DFT results

At the r2SCAN+U level, Co1 O5 Ru1 Sr1 in No. 15 shows a largest atomic moment of 2.75 μB, a magnetisation of 0.11 T and a lead of parallel spins over the best other order of -209 meV per magnetic atom.